Calculated properties

Formula  Symmetry  Functional  Remark  Result
rock-salt SrO  Fm-3m  PET-OMAD-S (machine-learned potential)  -  volume of the conventional unit cell (Z = 4) 134.6 Å³; volume per atom 16.82 Å³
FeCo3P4  No. 6  r2SCAN meta-GGA  -  unit cell volume (8 atoms) 89.60 Å³
LaYAuZn  No. 99  r2SCAN+SOC  -  unit-cell volume (Z = 1) 98.15 Å³
β-Ag2CdI4  No. 121  GFN1-xTB (tight binding)  -  unit cell volume 530.2 Å³; number of formula units Z 2
Si2STe2Se  Cm  r2SCAN+rVV10  -  unit-cell volume 373.7 Å³; number of formula units Z 2
MoCrAl4  No. 22  r2SCAN meta-GGA  -  volume of the unit cell 362.4 Å³; number of atoms in the cell 24; volume per atom 15.10 Å³
TbNiP  P63/mmc  r2SCAN meta-GGA  -  conventional cell volume 101.2 Å³; number of atoms in the cell 6
AuLi2PSe4  No. 121  PBEsol+D4  -  cell volume V (16 atoms) 348.7 Å³; volume per atom 21.80 Å³
SrLu2O4  No. 63  DFT (PBEsol)  -  volume of the conventional unit cell (Z = 4) 388.1 Å³
Y2Mn2Se7  Fd-3m  DFT (PBEsol)  not the ground state  unit-cell volume (Z = 8) 1990 Å³
Ni8Zn3In3Sn10  No. 160  r2SCAN meta-GGA  -  volume of the unit cell (hexagonal axes) 1344 Å³; number of formula units Z 3
La2S3  No. 148  PET-MAD-S 1.6 (machine-learned potential)  -  unit-cell volume (hexagonal axes, 30 atoms) 946.2 Å³